Q: What does DFT (PBEsol) give for paratellurite (TeO$_{2}$) (remark: doubtful: two programs disagree under PBEsol)?
A: The hole effective mass m$_{h}$* harmonically averaged over directions is 1.833 mₑ.

Q: What does rVV10 give for In6Te3Se2S in P1?
A: The hole effective mass m$_{h}$* harmonically averaged over directions is 0.239 mₑ, the Hill-averaged shear modulus G$_{H}$ is 13.99 GPa, the aggregate Young's modulus Y (VRH) is 35.44 GPa, the highest Γ-point phonon frequency of the simulation cell is 230.1 1/cm, the excess enthalpy over a mechanical mixture of Cm In$_{2}$TeSe and Cm In$_{2}$TeS is -0.145 meV per atom and the Hill-averaged Poisson ratio is 0.267.

Task: estimate the r2SCAN meta-GGA result for BiNbO$_{4}$ in Cmc2$_{1}$.
Answer: hole effective mass m$_{h}$* harmonically averaged over directions 1.503 mₑ

Q: What does WC give for Ca$_{2}$SO in Pmma (remark: doubtful)?
A: The hole effective mass m$_{h}$* harmonically averaged over directions is 0.365 mₑ.

Task: estimate the r2SCAN meta-GGA result for Rb$_{4}$KNaBi$_{2}$ in P$\bar{6}$m2 (remark: doubtful: the gap is so narrow that the bands may be inverted).
Answer: hole effective mass m$_{h}$* harmonically averaged over directions 1.306 mₑ

Task: estimate the r²SCAN+D3(BJ) result for Hf$_{3}$Br$_{2}$Cl$_{4}$ in P3m1 (-2.25% biaxial strain in the (0001) plane).
Answer: hole effective mass m$_{h}$* harmonically averaged over directions 0.556 mₑ and mean in-plane stress σ$_{∥}$ (positive = tensile) -4.492 GPa

Task: estimate the rev-vdW-DF2 result for CdIn$_{2}$S$_{4}$ in R$\bar{3}$m (on the lattice of CdBi2S4) (remark: doubtful).
Answer: hole effective mass m$_{h}$* harmonically averaged over directions 1.063 mₑ
When unstrained CdIn2S4 (Fd-3m) is measured, the hole mass is 0.3 m_e.

Q: What does mBJ give for Ba$_{4}$S$_{3}$Se in Pm$\bar{3}$m?
A: The hole effective mass m$_{h}$* harmonically averaged over directions is 0.714 mₑ.

Q: What does DFT-LDA give for Sn$_{2}$Pb$_{3}$STe$_{4}$ in Imm2 (remark: doubtful: the gap is so narrow that the bands may be inverted)?
A: The hole effective mass m$_{h}$* harmonically averaged over directions is 0.101 mₑ.

Task: estimate the DFT-LDA result for Cd$_{2}$MgSTe$_{2}$ in I$\bar{4}$m2.
Answer: hole effective mass m$_{h}$* harmonically averaged over directions 0.278 mₑ

Task: estimate the r2SCAN meta-GGA result for MgZn$_{5}$Se$_{6}$ in P3m1.
Answer: hole effective mass m$_{h}$* harmonically averaged over directions 0.384 mₑ

Q: What does DFT (PBEsol) give for HfSi$_{2}$GeO$_{8}$ in Cmmm?
A: The hole effective mass m$_{h}$* harmonically averaged over directions is 1.585 mₑ, the Hill-averaged shear modulus G$_{H}$ is 143.4 GPa, the aggregate Young's modulus Y (VRH) is 361.8 GPa, the Hill-averaged Poisson ratio is 0.262 and the longitudinal wave velocity of the polycrystalline aggregate is 8.324 km s⁻¹.